DFT results

Task: estimate the r2SCAN meta-GGA result for Cu2MgRh (F-43m, #216).
Answer: imaginary part of the interband dielectric function at 3 eV 10 and imaginary part of the interband dielectric function at 5 eV 7.5